Simulation summary

formula	space group	functional	result
Sr2PtPd	Fm-3m	r2SCAN	cell volume 398.8 Å³; number of formula units Z 4
Ta2VB4	Immm	SevenNet-l3i5 (machine-learned potential)	unit-cell volume (14 atoms) 139.3 Å³